crystal & symmetry & system & theory & electronic heat capacity coefficient γ [mJ/(mol K²)] \\
\hline
hexagonal CrTi$_3$C$_2$N$_2$ & P$\bar{6}$m2, #187 & keeping the CrMo$_3$C$_2$N$_2$ lattice & PBEsol+DMFT & 23.424 \\
orthorhombic NbCoP & Pnma, #62 & (100) surface, 6.1 Å thick film & PBEsol+DMFT & 4.668 \\
cubic Zn$_4$CuNiSe$_8$ & F$\bar{4}$3m, #216 & - & PBEsol+DMFT & 27.40 \\
Sc2Ni2Zn & Immm & at 6 GPa & PBEsol+DMFT & 7.625 \\